Calculated properties

Compound & Symmetry & Method & Result \\
\hline
Nb$_{3}$V$_{2}$W$_{3}$ & Immm & r²SCAN & E above hull 64 meV/atom; cohesive energy E$_{c}$ 6.58 eV per atom; Fermi-level density of states 0.83 per eV per atom; band value of the electronic specific heat coefficient 15.60 mJ/(mol K²); calculated density 12.08 g/cm^3; energy of formation including the spin-orbit interaction 0.000 eV per atom \\
ZrTaNb2 & Fm-3m & PBEsol+DMFT & Sommerfeld parameter γ 18.912 mJ/(mol K²) \\